D03 Fe3Co (Fm-3m) / DFT (PBE) / cell volume (Z = 4): 184.6 Å³ / volume per atom: 11.54 Å³
stannite-type ZnCu2GeTe4 / CHGNet 0.3.0 (machine-learned potential) / cell volume: 448.7 Å³ / number of formula units Z: 2 / volume per atom: 28.05 Å³
GaPbBaF7 (No. 2) / r2SCAN meta-GGA / cell volume (Z = 2): 306.8 Å³ / volume per atom: 15.34 Å³
Cr3AlFeMgO8 (No. 1) / r2SCAN+U / cell volume (14 atoms): 143.5 Å³
B27 titanium monosilicide / DFT (PBEsol) / cell volume (Z = 4): 116.0 Å³
Mo4CaBaO8 (No. 38) / r2SCAN meta-GGA / cell volume (28 atoms): 332.6 Å³ / volume per atom: 11.88 Å³
Ga2NiMnSr (No. 5) / DFT (PBEsol) / cell volume: 552.6 Å³ / number of formula units Z: 6
YRe4Si2 (Cmmm) / r2SCAN meta-GGA / cell volume: 231.7 Å³ / number of atoms in the cell: 14 / volume per atom: 16.55 Å³
ScKSe4 (No. 125) / r2SCAN+rVV10 / cell volume: 296.2 Å³ / number of atoms in the cell: 12
Sr6SiGeO2 (Imm2) / rev-vdW-DF2 / cell volume: 519.7 Å³ / number of formula units Z: 2 / volume per atom: 25.98 Å³
Ga3CuRh4 (No. 166) / r2SCAN meta-GGA / cell volume (hexagonal axes): 318.5 Å³ / number of atoms in the cell: 24
GaInP2 (No. 160) / HSE06 hybrid DFT / cell volume (hexagonal axes): 552.4 Å³ / number of formula units Z: 6 / volume per atom: 23.02 Å³
beta-trilithium nitride / r2SCAN meta-GGA / cell volume: 67.48 Å³ / number of atoms in the cell: 8
filled skutterudite Fe4PrP12 / r2SCAN meta-GGA / cell volume: 473.6 Å³ / number of atoms in the cell: 34 / volume per atom: 13.93 Å³
NbTaMg4N6 (No. 5) / optB88-vdW / cell volume: 254.9 Å³ / number of atoms in the cell: 24
Rb2P3 (Fmmm) / r2SCAN+rVV10 / cell volume (40 atoms): 1247 Å³ / volume per atom: 31.17 Å³
Cu6Mg6Sr6Ba3As4P8 (No. 12) / HSE06 hybrid DFT / cell volume: 1533 Å³ / number of atoms in the cell: 66 / volume per atom: 23.22 Å³
Nd2MnGaO6 (P21/c) / r2SCAN meta-GGA / cell volume (Z = 2): 235.2 Å³
Zr2CaSrO6 (No. 123) / DFT-LDA / cell volume: 135.8 Å³ / number of atoms in the cell: 10
TaCuIr2 (No. 225) / r2SCAN meta-GGA / cell volume (Z = 4): 232.0 Å³
Y6O10 (No. 11) / r2SCAN meta-GGA / cell volume (Z = 2): 427.2 Å³
silver monoxide (No. 131) / PET-OMAD-S (machine-learned potential) / cell volume: 56.88 Å³ / number of formula units Z: 2 / volume per atom: 14.22 Å³
HgMg2As2 (No. 156) / r2SCAN+rVV10 / cell volume (5 atoms): 107.4 Å³
NiMg2CaSe4 (No. 69) / MACE-MPA-0 (machine-learned potential) / cell volume: 673.9 Å³ / number of formula units Z: 4